Calculated properties

We ran HSE06+D3 on Ge2H6O2S [Cmcm] (-1.5% uniaxial strain along [010]) and found that its longest Ge–neighbour distance in the first coordination sphere is 1.517 Å.